MnP4O11 (space group Cmme) was studied in r²SCAN+U+rVV10 (remark: the magnetic order is undecided), where its total spin moment equals 5.00 μB/formula unit.
beta-gallium(II) sulfide was studied in HSE06+D3, where its total spin moment equals 0.00 μB/formula unit.
PuSn2 (space group Cmmm) was studied in optB86b-vdW, where its total spin moment equals 0.00 μB/formula unit.
K2CaAs2 (space group Immm) was studied in r²SCAN+rVV10, where its total spin moment equals 0.00 μB/formula unit.
Within r2SCAN, Cs2PdI4 (space group I4/mmm) is found to have a total spin moment of 0.00 μB/formula unit.
Within r2SCAN, F3Fe2O3V (space group Pmn21) is found to have a total spin moment of 0.00 μB/formula unit.
Within OFR2, CoNiV2 (space group I4/mmm) is found to have a total spin moment of 0.00 μB/formula unit.
H3PbTi3 (space group Pm-3n) was studied in r2SCAN, where its total spin moment equals 0.00 μB/formula unit.
La6Rh5 (space group Amm2) was studied in r2SCAN, where its total spin moment equals 0.00 μB/formula unit.
Heusler Co2FeSi was studied in LDA, where its total spin moment equals 4.76 μB/formula unit.
IrNd2 (space group Pnnm) was studied in r2SCAN (remark: 4f moments left out), where its total spin moment equals 0.00 μB/formula unit.
Within r2SCAN, alpha-beryllium nitride is found to have a total spin moment of 0.00 μB/formula unit.
LuMnNi4 (space group P63mc) was studied in r2SCAN, where its total spin moment equals 5.80 μB/formula unit.
ReS2Se2Ta (space group P3m1) was studied in PBE+D3(BJ), where its total spin moment equals 0.24 μB/formula unit.
Within r²SCAN+rVV10, CdAs2 (space group Pna21) is found to have a total spin moment of 0.00 μB/formula unit.
Rh2CoAl3 (space group P4/mmm) was studied in PBEsol, where its total spin moment equals 0.23 μB/formula unit.
K3As11 (space group R3) was studied in r²SCAN+rVV10, where its total spin moment equals 0.00 μB/formula unit.
Al3Fe4Nb (space group P4/mmm) was studied in r2SCAN, where its total spin moment equals 0.00 μB/formula unit.
Co2HfSi4TiZr2 (space group C222) was studied in PBEsol (remark: doubtful: it relaxed to a cell whose proportions differ from the given one's by over 8%; another spin order may be lower), where its total spin moment equals 1.85 μB/formula unit.
Co5Cu3 (space group R-3m) was studied in PBEsol (remark: another spin order may be lower), where its total spin moment equals 8.02 μB/formula unit.
Within r2SCAN, HfTiB4 (space group P6/mmm) is found to have a total spin moment of 0.00 μB/formula unit.
Within r2SCAN, BaGe2Pt (space group Cmcm) is found to have a total spin moment of 0.00 μB/formula unit.
Within PBEsol, CoMnPdPt (space group Pmmm) (remark: doubtful; another spin order may be lower) is found to have a total spin moment of 5.55 μB/formula unit.
HgPd4Te3 (space group Imm2) was studied in r2SCAN, where its total spin moment equals 0.00 μB/formula unit.
O30S4Te5W (space group P-1) was studied in r²SCAN+D4, where its total spin moment equals 0.00 μB/formula unit.
O3SnZr (space group R3m) was studied in r²SCAN+rVV10, where its total spin moment equals 0.00 μB/formula unit.
Mo2N2O5Ra3 (space group I4/mmm) was studied in r2SCAN, where its total spin moment equals 0.00 μB/formula unit.
Within PBE+U, GdNiSi3 (space group P2/m) is found to have a total spin moment of 0.00 μB/formula unit.
Mn2O(PO4) (space group Pnma) was studied in r²SCAN+U, where its total spin moment equals 9.00 μB/formula unit.
SbSc5Te5 (space group Cm) was studied in r2SCAN, where its total spin moment equals 0.00 μB/formula unit.
Within r2SCAN, Au3Na2Si (space group R-3m) is found to have a total spin moment of 0.00 μB/formula unit.
Co5Ge2Ni2Si2 (space group P3m1) was studied in r2SCAN (remark: another spin order may be lower), where its total spin moment equals 3.78 μB/formula unit.